At the DFT-r2SCAN level, TiMoC in I4_1md shows a density of states N(E) averaged over approximately EF ± 0.2 eV of 0.617 states/eV per atom, a Voigt–Reuss–Hill shear modulus of 72.95 GPa, a Young's modulus (Voigt–Reuss–Hill average) of 195.4 GPa, an elastic constant C11 of 435.5 GPa, an elastic constant C12 of 140.2 GPa and an elastic constant C13 of 112.8 GPa.